{"formula": "Zr2GaC (zirconium gallium carbide)", "sg": "R-3m", "xc": "r2SCAN", "superconducting gap [meV]": 0.019, "London penetration depth [nm]": 54, "coherence length [nm]": 5100, "Sommerfeld coefficient with phonon enhancement [mJ/(K² mol of formula units)]": 3.9, "states of both spins at Fermi level [per eV per atom]": 0.30, "plasma energy [eV]": 4.2}
{"formula": "ZrRu5Al4", "sg": "P4/mmm", "xc": "r2SCAN", "nearest neighbours (Ru–Al) [Å]": 2.60, "nearest neighbours (Zr–Ru) [Å]": 2.73}
{"formula": "Rb2TeO4", "sg": "I-42m", "xc": "r2SCAN", "lowest optical phonon at the zone centre (negative if imaginary) [cm⁻¹]": 44.90, "mean electronic relative permittivity": 2.011, "long-wavelength refractive index (mean over directions)": 1.418, "birefringence (extraordinary less ordinary index)": -0.007}
{"formula": "C10H20N2O6", "sg": "P2_1/c", "xc": "r²SCAN+rVV10", "field gradient Vzz (N) [×10²¹ V/m²]": -3.68, "field gradient's asymmetry (N)": 0.81, "quadrupole coupling size (N) [MHz]": 1.82, "highest NQR line (N) [MHz]": 1.73}
{"formula": "RbNbB2O6", "sg": "Pmn2_1", "xc": "r2SCAN", "distance to the next valence band [eV]": 0.00}
{"formula": "half-Heusler GdNiSb", "xc": "r2SCAN", "distance to the next valence band of its spin [eV]": 0.00}
{"formula": "C6H16CoN10O8", "sg": "P-1", "xc": "r²SCAN+rVV10", "distance to the next valence band of its spin [eV]": 0.10, "distance to the valence top of the other spin [eV]": 0.67}
{"formula": "a-ZrO2/Zn3Ir interface", "xc": "r²SCAN with HSE06 band edges", "remark": "a learned potential made the glass; doubtful", "hole barrier [eV]": 4.021}
{"formula": "Ta-Ag compound Ta8Ag", "sg": "I4/mmm", "xc": "PET-OMAD-S (machine-learned potential)", "shear modulus (Hill average) [GPa]": 41.38, "Young's modulus (Hill average) [GPa]": 115.4, "elastic constant C11 [GPa]": 213.3, "elastic constant C12 [GPa]": 161.9, "elastic constant C13 [GPa]": 167.8, "elastic constant C33 [GPa]": 215.5}
{"formula": "Ba-Pt-Zn compound Ba3Pt3Zn2", "sg": "Cmcm", "xc": "r2SCAN", "mean Bader charge (Ba) [e]": 1.24, "mean Bader charge (Pt) [e]": -1.29, "mean Bader charge (Zn) [e]": 0.07}
{"formula": "C4H5CdN2O4P", "sg": "P2_1/c", "xc": "r²SCAN+rVV10", "elastic constant (C46) [GPa]": 0.1}
{"formula": "VNi3(101)/Mo3B2(100)", "xc": "r²SCAN+rVV10", "work of separation [J/m²]": 6.15, "shortest distance across [Å]": 2.03, "contact potential [eV]": -0.15}
{"formula": "LaPS", "sg": "Pnma", "xc": "r2SCAN", "electron Frohlich coupling": 0.622, "electron polaron binding [meV]": 19, "electron polaron mass [m_e]": 0.40, "mean longitudinal polar phonon [meV]": 31}
{"formula": "Y-Pt compound Y5Pt2", "sg": "C2/c", "xc": "r2SCAN", "states at Fermi level with spin-orbit coupling [per eV per atom]": 1.08, "cohesive energy with spin-orbit coupling [eV/atom]": 5.24}
{"formula": "Zr-Au-Zn compound Zr3AuZn8", "sg": "R3m", "xc": "r2SCAN", "resistivity times mean free path along worst axis [×10⁻¹⁶ Ω m²]": 41.9, "spin polarisation of current [%]": -45}
{"formula": "KNaZnH4 (potassium sodium zinc hydride)", "sg": "P2_1/m", "xc": "r²SCAN shifted to the HSE06 gap", "refractive index at 589 nm (at 4° from c)": 1.76, "refractive index at 589 nm (nearly perpendicular to the bc plane)": 1.77, "refractive index at 589 nm (along b)": 1.77}
{"formula": "Sr2Rh3Ge2", "sg": "Pmma", "xc": "r2SCAN", "colour CIELAB (L*)": 76, "colour CIELAB (a*)": 2, "colour CIELAB (b*)": -1, "colour CIELAB (C*)": 3}
{"formula": "In2PaCl6 (indium protactinium chloride)", "sg": "P2_1/c", "xc": "r²SCAN+rVV10", "energy of formation [eV per atom]": -1.72}
{"formula": "TlPbGaS3 (thallium lead gallium sulfide)", "sg": "Cmcm", "xc": "r²SCAN shifted to the HSE06 gap + spin-orbit coupling", "calculated onset above band gap [eV]": 0.23, "onset of direct absorption at 10 per μm [eV]": 2.33, "direct absorption at 589 nm [per μm]": 7.5, "efficiency of an ideal solar cell 0.5 μm thick by direct absorption [%]": 24.8}
{"formula": "Li3GaF6", "sg": "C2/c", "xc": "r2SCAN", "electrons per atom (filled shells, Ga 4s)": 0.4, "band centre from the valence band top (filled shells, Ga 4s) [eV]": -4.72, "electrons per atom (filled shells, Ga 4p)": 0.6, "band centre from the valence band top (filled shells, Ga 4p) [eV]": -2.88, "electrons per atom (filled shells, F 2p)": 5.7, "band centre from the valence band top (filled shells, F 2p) [eV]": -1.41}
{"formula": "SnPbGe2Si8", "sg": "P1", "xc": "LAK", "mean electron mass [electron masses]": 0.25}
{"formula": "francisite-type BiCu3O2(SeO3)2Br", "xc": "r²SCAN+U+rVV10", "nearest neighbours (Se–O) [Å]": 1.69, "nearest neighbours (Cu–O) [Å]": 1.93, "nearest neighbours (Bi–O) [Å]": 2.26, "nearest neighbours (Cu–Br) [Å]": 3.09}
{"formula": "CaGa5Si3 (calcium gallium silicide)", "sg": "C2/m", "xc": "r2SCAN", "net moment [μB per atom]": 0.00}
{"formula": "Ba-Mg-Sn compound Ba3MgSn2", "sg": "Ibam", "xc": "r2SCAN", "bulk over shear modulus": 1.83, "longitudinal sound speed [km/s]": 2.90, "transverse sound speed [km/s]": 1.63, "mean sound speed [km/s]": 1.81, "Debye temperature [K]": 157, "minimum lattice thermal conductivity [W/(m K)]": 0.29}